With r2SCAN, we obtain for trigonal RaBPO₅ (P3₂21) an E_above_hull of 0.0 meV atom⁻¹, a cohesive energy of 6.02 eV atom⁻¹, a D_calc of 5.34 g cm⁻³ and a SOC-corrected formation energy of -2.867 eV atom⁻¹.

Calculations on Fr4Ag6S5 (P31m) with r2SCAN+rVV10 yield an E_above_hull of 15 meV atom⁻¹, a D_calc of 5.58 g cm⁻³ and a SOC-corrected formation energy of -0.639 eV atom⁻¹.

With r2SCAN+rVV10, we obtain for orthorhombic SiPBr (Pmn2₁) an E_above_hull of 13 meV atom⁻¹, a cohesive energy of 3.74 eV atom⁻¹ and a D_calc of 3.18 g cm⁻³.

With r2SCAN+rVV10, we obtain for LiAg2Bi3Se6 (C2/m) an E_above_hull of 2 meV atom⁻¹, a cohesive energy of 3.15 eV atom⁻¹, a D_calc of 7.56 g cm⁻³ and a SOC-corrected formation energy of -0.429 eV atom⁻¹.

With r2SCAN, we obtain for tetragonal La₂Zr₂O₅Se₂ (I4/mmm) an E_above_hull of 15 meV atom⁻¹, a cohesive energy of 6.83 eV atom⁻¹ and a D_calc of 5.60 g cm⁻³.

Calculations on rhombohedral TeSe₂ (R-3m) with r2SCAN+rVV10 yield an E_above_hull of 14 meV atom⁻¹, a cohesive energy of 2.64 eV atom⁻¹, a D_calc of 5.71 g cm⁻³ and a SOC-corrected formation energy of 0.011 eV atom⁻¹.

Calculations on monoclinic Na₂MnSnS₄ (C2) with r2SCAN+rVV10 yield an E_above_hull of 44 meV atom⁻¹, a cohesive energy of 3.71 eV atom⁻¹, a D_calc of 3.16 g cm⁻³ and a SOC-corrected formation energy of -1.020 eV atom⁻¹.

With r2SCAN, we obtain for NaAgZnCl4 (Imma) an E_above_hull of 14 meV atom⁻¹, a cohesive energy of 2.89 eV atom⁻¹ and a D_calc of 3.47 g cm⁻³.